Computed values

- Cr10MnCu (space group C2/m, No. 12): r2SCAN (remark: doubtful) conventional cell volume 316.3 Å³, number of formula units Z 2, volume per atom 13.18 Å³
- V2FeRu3 (space group P4/mmm, No. 123): r2SCAN volume of the unit cell (Z = 1) 79.98 Å³, volume per atom 13.33 Å³